r2SCAN+SOC predicts that triclinic C7H6BFO3 in P-1, triclinic has a r2SCAN gap with the coupling of 3.04 eV.

r2SCAN+SOC predicts that triclinic C7H6N4S in P-1, triclinic has a r2SCAN gap with the coupling of 2.15 eV.

r2SCAN+SOC gives Pb4MgSe5 in R-3m a r2SCAN gap with the coupling of 0.12 eV.

r2SCAN+SOC gives rhombohedral Na2TeI6 in R-3, rhombohedral a r2SCAN gap with the coupling of 1.76 eV.

r2SCAN+SOC gives RaMg2As2 in P-3m1 a r2SCAN gap with the coupling of 1.39 eV.

r2SCAN+SOC gives orthorhombic K2ZnGe2O6 in C2221, orthorhombic a r2SCAN gap with the coupling of 3.60 eV.

r2SCAN+SOC gives monoclinic Li4(OH)3I in P21/m, monoclinic a r2SCAN gap with the coupling of 4.75 eV.

r2SCAN+SOC gives rhombohedral CsZn2In2F7 in R32, rhombohedral a r2SCAN gap with the coupling of 1.84 eV.